DFT results

Compound; Space group; Functional; Cell volume [Å³]; Number of formula units Z
BeSc2Te4; Fd-3m; r²SCAN+rVV10; 1545; 8